With PBEsol+D3, we obtain for orthorhombic tridymite (SiO2) [C2221] a volume of the conventional unit cell of 320.2 Å³ and a number of atoms in the cell of 24.

With HSE06+D3, we obtain for C₁₆H₈F₆O₆S₂ [P1̄] a volume of the conventional unit cell of 430.0 Å³ and a number of atoms in the cell of 38.

Calculations on CaAc2ZrO6 [P21/c] with r²SCAN yield a volume of the conventional unit cell of 306.0 Å³ and a number of formula units Z of 2.

Calculations on Ga1 In1 O3 [I4/mcm] with PBEsol yield a volume of the conventional unit cell of 216.5 Å³ and a number of formula units Z of 4.